Compound, Symmetry, Case, Theory, First inflection point of the O K-edge with a full core hole [eV], Energy of the first absorption maximum at the oxygen K edge in the full-core-hole (FCH) approximation [eV], Full-core-hole (FCH) O 1s photoabsorption cross section at the lowest-energy peak [Mb], Energy of the strongest O K-edge peak (full core hole) [eV]
trigonal MgZnO₂, P3m1, "element: O, hole: whole", "r2SCAN, with a whole hole", 533.4, 534.4, 1.100, 534.4